DFT results

Pt6Ag2Zn (space group Fmmm)
functional: PET-OMAD-S (machine-learned potential)
unit cell volume (Z = 4): 543.0 Å³
volume per atom: 15.08 Å³

hcp Sc (space group P63/mmc)
functional: WC
volume of the unit cell (2 atoms): 47.20 Å³
volume per atom: 23.60 Å³

Ag2NiO2 (space group R-3m)
functional: PET-OMat-S (machine-learned potential)
remark: doubtful: it relaxed to a cell whose proportions differ from the given one's by over 8%
cell volume V (hexagonal axes, Z = 3): 184.1 Å³

CuHfZr (space group P4/mmm)
functional: PET-OMat-S (machine-learned potential)
volume of the conventional unit cell (Z = 2): 114.4 Å³
volume per atom: 19.07 Å³

HfLi2Na2O2S2 (space group C2/m)
functional: DFT (r2SCAN)
cell volume V: 264.8 Å³
number of formula units Z: 2

SnAu2Cl8 (space group P-1)
functional: rev-vdW-DF2
volume of the unit cell: 278.6 Å³
number of formula units Z: 1

Ti2PoO6 (space group P-31m)
functional: r²SCAN+rVV10
unit cell volume: 106.2 Å³
number of atoms in the cell: 9
volume per atom: 11.80 Å³

MoN4Ta2W (space group Amm2)
functional: hybrid DFT (HSE06)
conventional cell volume: 165.0 Å³
number of formula units Z: 2
volume per atom: 10.31 Å³

Dy2F2OSe (space group P63/m)
functional: DFT (r2SCAN)
cell volume: 568.8 Å³
number of formula units Z: 6

Ni3Pt5 (space group Cmmm)
functional: DFT (r2SCAN)
cell volume V (Z = 2): 220.3 Å³

SZr2 (space group P63/mmc)
functional: DFT (r2SCAN)
unit cell volume: 122.6 Å³
number of atoms in the cell: 6

Be2MgSb2 (space group P-3m1)
functional: DFT (r2SCAN)
volume of the conventional unit cell (5 atoms): 101.6 Å³

α-FeSi2
functional: SCAN
unit cell volume (Z = 1): 36.27 Å³

C12GeSi11 (space group P-4m2)
functional: DFT (r2SCAN)
volume of the unit cell (Z = 1): 250.8 Å³

AuCd4 (space group I4/mmm)
functional: MACE-MPA-0 (machine-learned potential)
volume of the unit cell (Z = 2): 214.2 Å³
volume per atom: 21.42 Å³

Al2CoSi (space group Cmc21)
functional: DFT (r2SCAN)
cell volume V: 215.0 Å³
number of atoms in the cell: 16
volume per atom: 13.44 Å³

BrHITl (space group R3m)
functional: r²SCAN+rVV10
cell volume V (hexagonal axes, Z = 3): 479.2 Å³

GeNi2SiY2 (space group P-6m2)
functional: DFT-PBEsol
volume of the unit cell: 104.8 Å³
number of formula units Z: 1

AgCoRuV (space group Pmmm)
functional: AM05
volume of the conventional unit cell (Z = 1): 52.03 Å³

IrRu (space group Pmmn)
functional: MACE-MPA-0 (machine-learned potential)
cell volume V: 56.88 Å³
number of atoms in the cell: 4

KP3Si2 (space group C2/c)
functional: optB86b-vdW
unit-cell volume: 2155 Å³
number of atoms in the cell: 96
volume per atom: 22.45 Å³

C5F3Sc8 (space group P-4m2)
functional: DFT (r2SCAN)
conventional cell volume: 203.8 Å³
number of atoms in the cell: 16
volume per atom: 12.74 Å³

Ba8O32Sr23Ti (space group Pmmm)
functional: PBE0
volume of the conventional unit cell: 1153 Å³
number of atoms in the cell: 64

Al3BP4 (space group Cm)
functional: DFT-PBE
volume of the conventional unit cell (Z = 2): 295.9 Å³